DFT results

Calculations on tetragonal ZnYPd2 (space group P4/mmm, #123) with DFT (LDA) yield a D(E) averaged from about 0.2 eV below to about 0.2 eV above EF of 0.399 states/eV per atom and a mean Fermi velocity ⟨vF⟩ of 5.984 10⁵ m/s. With HSEsol, we obtain for the (101) facet of tetragonal CaLa2Cu2O6 (space group I4/mmm, #139) (7.4 Å thick layer) a D(E) averaged from about 0.2 eV below to about 0.2 eV above EF of 0.349 states/eV per atom. Calculations on the (10-10) facet of trigonal Co2NiSi3 (space group P-3m1, #164) (13.5 Å thick layer) with r2SCAN+rVV10 yield a D(E) averaged from about 0.2 eV below to about 0.2 eV above EF of 0.547 states/eV per atom. With DFT (LDA), we obtain for monoclinic Sr3Zn4Si2 (space group C2/m, #12) (under biaxial strain of +2.25% in the (001) plane) a D(E) averaged from about 0.2 eV below to about 0.2 eV above EF of 0.415 states/eV per atom, an energy relative to the unstrained structure of 8.595 meV per atom and a direction-averaged in-plane stress σip (positive for tension) of 2.576 GPa. With HISS, we obtain for Y2Ni2Ga (space group Immm) a D(E) averaged from about 0.2 eV below to about 0.2 eV above EF of 0.388 states/eV per atom. With r2SCAN+SOC, we obtain for tetragonal Mg2LaZn2 (space group I4/mmm, #139) (under biaxial strain of -1% in the (110) plane) a D(E) averaged from about 0.2 eV below to about 0.2 eV above EF of 0.789 states/eV per atom, an energy relative to the unstrained structure of 1.492 meV per atom and a direction-averaged in-plane stress σip (positive for tension) of -1.034 GPa. Calculations on orthorhombic TiRuSi2 (space group Pmn2_1, #31) with DFT-r2SCAN yield a D(E) averaged from about 0.2 eV below to about 0.2 eV above EF of 0.566 states/eV per atom. With DFT-r2SCAN, we obtain for cubic Sr6AlInO2 (space group Fm-3m, #225) (under biaxial strain of +1.5% in the (001) plane) a D(E) averaged from about 0.2 eV below to about 0.2 eV above EF of 0.822 states/eV per atom, an energy relative to the unstrained structure of 1.402 meV per atom and a direction-averaged in-plane stress σip (positive for tension) of 0.631 GPa. With DFT-HSE06, we obtain for hexagonal Y3IrNi2Al3 (space group P-62m, #189) a D(E) averaged from about 0.2 eV below to about 0.2 eV above EF of 0.575 states/eV per atom. Calculations on orthorhombic Pt2PdB (space group Cmcm, #63) with DFT-PBEsol yield a D(E) averaged from about 0.2 eV below to about 0.2 eV above EF of 0.482 states/eV per atom. Calculations on monoclinic MnAu3Ga (space group P2_1/m, #11) (NM calculation) with DFT-PBEsol yield a D(E) averaged from about 0.2 eV below to about 0.2 eV above EF of 1.534 states/eV per atom and a ΔE vs. FM start of 1508 meV per Mn atom. Calculations on OsO2 (space group P42/mnm) (+5.4% shear strain between [110] and [001]) with r2SCAN-L yield a D(E) averaged from about 0.2 eV below to about 0.2 eV above EF of 0.472 states/eV per atom, an energy relative to the unstrained structure of 10.37 meV per atom and a stress in shear of 5.613 GPa.